orthorhombic FeSi2 (Cmce), (100) facet, top layer Fe, then 4 Si, from the bulk band edges
functional: HSE06
surface ionization energy: 4.69 eV
experiment: FeSi2 (β, Cmce): surface ionisation energy 4.71 eV (n-type epitaxial film, photoelectron threshold)

Ir2CuInB (P4/mmm)
functional: r²SCAN
absorption of a small sphere in water (400 to 700 nm): 14 μm²/μm³
absorption of a small sphere in water (700 to 1350 nm): 6.1 μm²/μm³

orthorhombic VO (Pmmn)
functional: r²SCAN
mean spins with what they induce (V): 2.64 μB

trigonal Sc2C (P-31m)
functional: r²SCAN
magnetisation: 0.024 T
spin polarisation at Fermi level: 11 %

CH3NH3AsO2·H2O (P21)
functional: r2SCAN+rVV10
elastic constant (C44): 8.4 GPa
elastic constant (C55): 8.1 GPa
elastic constant (C66): 17.6 GPa
elastic constant (C15): 1.7 GPa
elastic constant (C25): 0.6 GPa
elastic constant (C35): -1.0 GPa

Pb15OsTe24 (P1)
functional: HSE06
computed band gap: 0.71 eV

hexagonal ScMgIn (P63/mmc)
functional: r²SCAN
net magnetic moment: 0.03 μB per atom

Y2Co2Al (C2/c)
functional: r²SCAN
elastic constant (C44): 29.1 GPa
elastic constant (C55): 37.3 GPa
elastic constant (C66): 38.6 GPa
elastic constant (C15): -12.7 GPa
elastic constant (C25): -2.9 GPa
elastic constant (C35): -1.6 GPa

orthorhombic Sr3In3Ga2 (Cmcm)
functional: r²SCAN
permittivity at 633 nm (ε1): 3.6
permittivity at 633 nm (ε2): 26

orthorhombic MgHg2Se3 (Imm2)
functional: r2SCAN and r2SCAN+rVV10
static dielectric constant: 15.8

monoclinic Ca3Al2As4 (C2/c)
functional: r²SCAN
rms displacement along one axis at 298 K (Ca): 0.113 Å
rms displacement along one axis at 298 K (Al): 0.090 Å
rms displacement along one axis at 298 K (As): 0.091 Å

cubic Co4Al3Ge (Im-3m)
functional: r²SCAN
largest atomic moment: 0.76 μB
magnetisation: 0.00 T
size of the spin polarisation at Fermi level: 0.00 %
lead of parallel spins over the best other order: -11 meV per magnetic atom

tetragonal Ba3Si4 (P42/mnm), hole transport
functional: r2SCAN + SOC
remark: The undoped crystal's own electrons and holes change the coefficient by 10 μV/K or more up to 10¹⁹ per cm³ at 300 K, up to 10²⁰ at 600 K and up to 10²¹ at 900 K, and the second set's often at heavier doping and lower temperature too. Those values, of which some even have their sign reversed, hang on the gap, and on giving electrons and holes the same relaxation time. r2SCAN usually makes a gap too narrow. HSE06 gives these bands a gap of 0.33 eV
Seebeck coefficient at 300 K (doping 1e+18 per cm³): -45 μV/K
Seebeck coefficient at 300 K (doping 1e+19 per cm³): 143 μV/K
Seebeck coefficient at 300 K (doping 1e+20 per cm³): 220 μV/K
Seebeck coefficient at 300 K (doping 1e+21 per cm³): 73 μV/K

zircon-type HfSiO4
functional: r²SCAN
depth of the self-trapped electron's level: 1.33 eV
electron self-trapping energy: 0.55 eV

tetragonal ZrTiSn (I4/mmm), (100) facet, 7.9 Å thick film
functional: r²SCAN
remark: doubtful
largest spin moment on one atom: 1.554 μB

rhombohedral NiAgSn6 (R-3)
functional: PET-OMat-S (machine-learned potential)
remark: without LO-TO splitting
highest zone-center phonon frequency: 209 cm⁻¹